First-principles data

Calculations on Pt₄Sn (space group I4/m) with r2SCAN yield an energy above hull of 88 meV/atom, a cohesive energy of 5.42 eV/atom, a states at Fermi level of 0.63 per eV per atom, an unenhanced Sommerfeld coefficient of 7.45 mJ/(mol K²), a density of 18.47 g/cm³ and a formation energy with spin-orbit coupling of -0.195 eV/atom. With r2SCAN, we obtain for a-B₀.₄Mo₀.₃₄W₀.₁₆Ti₀.₁ (remark: a learned potential made the glass) a vibrational entropy at 300 K of 2.68 k_B per atom and a zero-point energy of 61.1 meV/atom. Calculations on a (0001) film of Ni₂AgIn₂ (approximately 10 Å thick, indexed in the ordered unit cell, with Al on the outermost In sites) with PBEsol+DMFT yield an electronic heat capacity coefficient γ of 7.510 mJ/(mol K²). Calculations on Y₆AlSi₂ (space group P6̄2m) with r²SCAN, harmonic, at constant volume yield a harmonic heat capacity at 298 K by r2SCAN of 213.3 J/(mol K). With r²SCAN+rVV10, we obtain for melt-quenched amorphous Ti₀.₆₇Zr₀.₂Ta₀.₁₃O₂.₀₆ (remark: a learned potential made the glass) a vibrational entropy at 300 K of 2.12 k_B per atom and a zero-point energy of 73.6 meV/atom. Calculations on FeGa (space group R3̄m) with r2SCAN yield an isochoric heat capacity (50 K) of 12.2 J/(mol K), an isochoric heat capacity (100 K) of 30.2 J/(mol K), an isochoric heat capacity (200 K) of 43.2 J/(mol K), an isochoric heat capacity (298 K) of 46.6 J/(mol K), an isochoric heat capacity (600 K) of 49.0 J/(mol K) and an isochoric heat capacity (1000 K) of 49.6 J/(mol K). With r2SCAN, we obtain for Ca₂MgCu (space group Cmcm) an energy above hull of 73 meV/atom, a cohesive energy of 2.48 eV/atom, a states at Fermi level of 0.72 per eV per atom, an unenhanced Sommerfeld coefficient of 6.76 mJ/(mol K²) and a density of 2.58 g/cm³. Calculations on a VRhNiZn(110) slab (space group P4mm) (3.8 Å thick film) with PBEsol+DMFT yield an electronic heat capacity coefficient γ of 18.852 mJ/(mol K²). With r²SCAN+rVV10, we obtain for amorphous As19Ge9S72 (remark: a learned potential made the glass) a vibrational entropy at 300 K of 3.93 k_B per atom and a zero-point energy of 40.6 meV/atom. With r2SCAN, we obtain for a-Fe₀.₅₉B₀.₂₉Sc₀.₁₂ (remark: a learned potential made the glass) a vibrational entropy at 300 K of 2.80 k_B per atom and a zero-point energy of 54.1 meV/atom. Calculations on melt-quenched amorphous carbon-hydrogen (53 at.% C and 47 at.% H, mass density 1.506 g cm⁻³) with r²SCAN+rVV10 (remark: a learned potential made the glass) yield a vibrational entropy at 300 K of 0.767 k_B per atom and a zero-point energy of 230 meV/atom. Calculations on CePuVN₄ (space group P1̄) with r2SCAN yield an energy above hull of 16 meV/atom, a cohesive energy of 5.89 eV/atom, a states at Fermi level of 0.33 per eV per atom, an unenhanced Sommerfeld coefficient of 5.53 mJ/(mol K²), a density of 9.24 g/cm³ and a formation energy with spin-orbit coupling of -1.464 eV/atom.